- orthorhombic perovskite lanthanum yttrium oxide: r²SCAN dimensionless Fröhlich coupling strength for electrons 5.81, average LO phonon energy 56 meV
- Ga4SnO8 [C2/m]: r²SCAN dimensionless Fröhlich coupling strength for electrons 1.26, binding energy of the electron polaron 93 meV, m*_pol (electron) 0.35 m_0, Fröhlich α (holes) 5.41, h⁺ polaron binding energy 427 meV, average LO phonon energy 73 meV
- 1T-tin disulfide: r2SCAN+rVV10 and r2SCAN dimensionless Fröhlich coupling strength for electrons 0.886, binding energy of the electron polaron 33 meV, m*_pol (electron) 0.52 m_0, Fröhlich α (holes) 1.70, h⁺ polaron binding energy 65 meV, effective mass of the hole polaron 1.8 m_0
- MgRh2SnO6 [R3]: r²SCAN dimensionless Fröhlich coupling strength for electrons 0.846, binding energy of the electron polaron 52 meV, m*_pol (electron) 1.7 m_0, average LO phonon energy 61 meV
- SrCuSF [P4/nmm]: r²SCAN dimensionless Fröhlich coupling strength for electrons 1.49, binding energy of the electron polaron 54 meV, m*_pol (electron) 0.47 m_0, Fröhlich α (holes) 3.71, h⁺ polaron binding energy 143 meV, average LO phonon energy 36 meV
- CsSm2CuSe4 [Cmcm]: r2SCAN+rVV10 and r2SCAN dimensionless Fröhlich coupling strength for electrons 1.65, binding energy of the electron polaron 38 meV, m*_pol (electron) 0.84 m_0, Fröhlich α (holes) 1.70, h⁺ polaron binding energy 39 meV, effective mass of the hole polaron 0.99 m_0
- SrAgSbSe3 [P2_1/m]: r2SCAN+rVV10 and r2SCAN dimensionless Fröhlich coupling strength for electrons 1.41, binding energy of the electron polaron 26 meV, m*_pol (electron) 0.37 m_0, average LO phonon energy 18 meV
- BaLa2O4 [Pnma]: r²SCAN dimensionless Fröhlich coupling strength for electrons 3.06, binding energy of the electron polaron 177 meV, m*_pol (electron) 1.7 m_0, Fröhlich α (holes) 7.17, average LO phonon energy 56 meV
- Ba2In2O5 (barium indate) [Pmm2]: r²SCAN dimensionless Fröhlich coupling strength for electrons 1.49, binding energy of the electron polaron 75 meV, m*_pol (electron) 0.36 m_0, average LO phonon energy 49 meV
- HfS2 (hafnium disulfide) [R-3m]: r2SCAN+rVV10 and r2SCAN dimensionless Fröhlich coupling strength for electrons 1.40, binding energy of the electron polaron 50 meV, m*_pol (electron) 0.66 m_0, Fröhlich α (holes) 1.78, h⁺ polaron binding energy 67 meV, effective mass of the hole polaron 1.2 m_0
- Na2HPO3 (sodium phosphite) [P2_1/c]: r²SCAN dimensionless Fröhlich coupling strength for electrons 6.44, Fröhlich α (holes) 11.7, average LO phonon energy 49 meV
- olivine-type NaTbGeO4: r²SCAN dimensionless Fröhlich coupling strength for electrons 2.07, binding energy of the electron polaron 132 meV, m*_pol (electron) 0.66 m_0, Fröhlich α (holes) 6.27, average LO phonon energy 62 meV
- NH4NaPO3F·H2O [Pc]: r2SCAN+rVV10 and r2SCAN dimensionless Fröhlich coupling strength for electrons 3.23, binding energy of the electron polaron 192 meV, m*_pol (electron) 1.0 m_0, average LO phonon energy 57 meV
- AgMg2AlTe4 [I-42m]: r2SCAN+rVV10 and r2SCAN dimensionless Fröhlich coupling strength for electrons 0.354, binding energy of the electron polaron 12 meV, m*_pol (electron) 0.19 m_0, Fröhlich α (holes) 0.706, h⁺ polaron binding energy 24 meV, average LO phonon energy 33 meV
- Sm3Au3Sb4 [I-43d]: r2SCAN+rVV10 and r2SCAN dimensionless Fröhlich coupling strength for electrons 0.154, binding energy of the electron polaron 2.0 meV, m*_pol (electron) 0.27 m_0, Fröhlich α (holes) 0.343, h⁺ polaron binding energy 4.6 meV, effective mass of the hole polaron 1.2 m_0
- IrF3 (iridium trifluoride) [R-3c]: r²SCAN dimensionless Fröhlich coupling strength for electrons 1.10, binding energy of the electron polaron 82 meV, m*_pol (electron) 4.1 m_0, Fröhlich α (holes) 0.844, h⁺ polaron binding energy 63 meV, effective mass of the hole polaron 2.8 m_0
- Na2Ca3Al2F14 [I213]: r²SCAN dimensionless Fröhlich coupling strength for electrons 4.91, binding energy of the electron polaron 256 meV, m*_pol (electron) 2.2 m_0, Fröhlich α (holes) 33.4, average LO phonon energy 49 meV
- Zr2RuPdBi2 [I-42d]: r²SCAN dimensionless Fröhlich coupling strength for electrons 0.303, binding energy of the electron polaron 8.1 meV, m*_pol (electron) 0.74 m_0, Fröhlich α (holes) 0.272, h⁺ polaron binding energy 7.3 meV, average LO phonon energy 27 meV
- Rb5SiO4(OH) [C2/m]: r²SCAN dimensionless Fröhlich coupling strength for electrons 3.63, binding energy of the electron polaron 140 meV, m*_pol (electron) 1.1 m_0, average LO phonon energy 37 meV
- Cu3TaTe4 (copper tantalum telluride) [P-43m]: r2SCAN+rVV10 and r2SCAN dimensionless Fröhlich coupling strength for electrons 0.113, binding energy of the electron polaron 2.0 meV, m*_pol (electron) 0.98 m_0, Fröhlich α (holes) 0.076, h⁺ polaron binding energy 1.4 meV, effective mass of the hole polaron 0.54 m_0
- KAu(SO4)2 [C2/c]: r²SCAN dimensionless Fröhlich coupling strength for electrons 8.51, Fröhlich α (holes) 7.09, average LO phonon energy 44 meV
- Na3SbS3 (sodium thioantimonite) [P2_13]: r²SCAN dimensionless Fröhlich coupling strength for electrons 3.52, binding energy of the electron polaron 106 meV, m*_pol (electron) 3.9 m_0, average LO phonon energy 29 meV
- Ba2Ag2SeS2 [C2/m]: r2SCAN+rVV10 and r2SCAN dimensionless Fröhlich coupling strength for electrons 1.01, binding energy of the electron polaron 27 meV, m*_pol (electron) 0.38 m_0, Fröhlich α (holes) 1.71, h⁺ polaron binding energy 46 meV, effective mass of the hole polaron 1.2 m_0
- AgZnPO4 (silver zinc phosphate) [P2_1/c]: r²SCAN dimensionless Fröhlich coupling strength for electrons 2.56, binding energy of the electron polaron 117 meV, m*_pol (electron) 0.80 m_0, average LO phonon energy 44 meV